Simulation summary

| Formula | Symmetry | Method | Result |
|---|---|---|---|
| InGaAsN | I212121 | PET-OMat-S (machine-learned potential) | unit cell volume 307.0 Å³; number of atoms in the cell 16; volume per atom 19.19 Å³ |
| GaNbC2 | P63mc, No. 186 | PET-OMAD-S (machine-learned potential) | unit cell volume 106.0 Å³; number of atoms in the cell 8 |
| Cs3La(N3)6 | P-1 | DFT (r2SCAN) | unit cell volume (Z = 2) 797.3 Å³; volume per atom 18.12 Å³ |
| HgZn3Se3Te | Pmm2, No. 25 | hybrid DFT (HSE06) | conventional cell volume (8 atoms) 208.6 Å³ |
| antifluorite Li2S | Fm-3m, No. 225 | DFT (r2SCAN) | unit cell volume (12 atoms) 184.8 Å³ |
| HfMn6Sn6 | P6/mmm, No. 191 | DFT (PBEsol) | volume of the conventional unit cell 215.7 Å³; number of formula units Z 1; volume per atom 16.59 Å³ |
| FrAmI3 | Cmcm, No. 63 | r2SCAN+rVV10 | unit cell volume 920.2 Å³; number of atoms in the cell 20 |
| NaLaO2 | R-3m | DFT (r2SCAN) | unit cell volume (hexagonal axes) 241.4 Å³; number of formula units Z 3; volume per atom 20.12 Å³ |
| Ir2Si3 | P63/mmc, No. 194 | hybrid DFT (HSE06) | conventional cell volume 150.7 Å³; number of formula units Z 2 |
| RbCr2Cl6 | Cm | r2SCAN+U+rVV10 | unit cell volume 501.1 Å³; number of formula units Z 2 |
| CaMoF6 | P4/mnc, No. 128 | r2SCAN+U | unit cell volume 293.1 Å³; number of formula units Z 2 |
| TiRu2RhAl2 | Cmmm, No. 65 | DFT (r2SCAN) | volume of the unit cell 163.7 Å³; number of formula units Z 2; volume per atom 13.64 Å³ |
| SnB4O7 | Pmn21, No. 31 | hybrid DFT (HSE06) | unit cell volume (Z = 2) 204.7 Å³ |
| CsNbCl6 | F-43m, No. 216 | DFT (r2SCAN) | unit cell volume 1110 Å³; number of formula units Z 4 |
| HfNb2Mn3 | P4/mmm, No. 123 | DFT (r2SCAN) | unit cell volume 87.54 Å³; number of atoms in the cell 6 |
| VRu3 | P63/mmc, No. 194 | DFT (PBEsol) | unit-cell volume 105.9 Å³; number of atoms in the cell 8 |